We ran DFT-HSE06 on Li₂CdSiSeTe₃ in #8 and found that its cell volume V is 458.7 Å³ and its number of formula units Z is 2.
When Li5InO4 in C2/m is calculated with MACE-MPA-0 (machine-learned potential), the cell volume V is 222.2 Å³ and the number of formula units Z is 2.
We ran DFT-PBE on Zn₂GeSiN₄ in #7 and found that its unit cell volume is 178.2 Å³, its number of formula units Z is 2 and its volume per atom is 11.14 Å³.
When FeC₄O₄ in #72 is calculated with r2SCAN+rVV10, the cell volume is 488.3 Å³ and the number of atoms in the cell is 36.
When ScVBr₆ in #162 is calculated with rVV10, the cell volume V (Z = 1) is 235.7 Å³.
We ran DFT-PBEsol on Sr5Au4Ge in P4/mmm and found that its volume of the unit cell (Z = 1) is 266.6 Å³ and its volume per atom is 26.66 Å³.
We ran MACE-MPA-0 (machine-learned potential) on hcp Co in P63/mmc and found that its volume of the unit cell (2 atoms) is 21.74 Å³ and its volume per atom is 10.87 Å³.
When ordered Si₀.₅Sn₀.₅ in #15 is calculated with DFT-PBE, the unit cell volume (16 atoms) is 438.8 Å³ and the volume per atom is 27.42 Å³.
We ran DFT-PBEsol on AlGaP₂ in #115 and found that its unit-cell volume is 81.16 Å³ and its number of formula units Z is 1.
When SrMg₂Ir in #63 is calculated with DFT-r2SCAN, the cell volume (16 atoms) is 387.0 Å³.
We ran SevenNet-0+D3(BJ) (machine-learned potential) on GeInSbSe in #156 and found that its volume of the unit cell (4 atoms) is 114.0 Å³ and its volume per atom is 28.50 Å³.
We ran DFT-r2SCAN on Co₃RuPd₂ in #123 and found that its unit cell volume is 77.88 Å³ and its number of formula units Z is 1.
We ran DFT (LDA) on In₃PSb₂ in #156 and found that its volume of the conventional unit cell is 185.7 Å³ and its number of formula units Z is 1.
We ran DFT-HSE06 on PbBiO₂F in #11 and found that its unit cell volume (10 atoms) is 184.3 Å³.
We ran DFT-r2SCAN on WCr₂ in #227 and found that its volume of the unit cell is 309.6 Å³ and its number of formula units Z is 8.
When alpha-quartz GeO2 in P3221 is calculated with rigid-ion Morse (force field), the cell volume V is 149.6 Å³ and the number of atoms in the cell is 9.
We ran DFT-r2SCAN on AgCrTiS4 in I212121 and found that its unit-cell volume (28 atoms) is 538.4 Å³.
We ran DFT-r2SCAN on TiTa6W5 in Immm and found that its volume of the conventional unit cell (Z = 2) is 405.6 Å³.
We ran HSE06+D3 on LiAlTeSe in #33 and found that its conventional cell volume (Z = 4) is 399.0 Å³ and its volume per atom is 24.94 Å³.
When ordered In₀.₅Ga₀.₂₅Al₀.₂₅As in #25 is calculated with DFT-PBE, the volume of the conventional unit cell is 212.0 Å³ and the number of atoms in the cell is 8.
We ran PET-OMAD-S (machine-learned potential) on fcc aluminum and found that its unit cell volume is 64.72 Å³ and its number of atoms in the cell is 4.
We ran DFT-r2SCAN on ScPd₂Hg in #225 and found that its volume of the conventional unit cell (16 atoms) is 277.6 Å³ and its volume per atom is 17.35 Å³.
When Cs₂CaZn₂S₄ in #12 is calculated with r2SCAN+SOC, the cell volume is 480.7 Å³ and the number of atoms in the cell is 18.
We ran WC on Zr4N in Pm-3m and found that its cell volume V is 92.22 Å³, its number of atoms in the cell is 5 and its volume per atom is 18.44 Å³.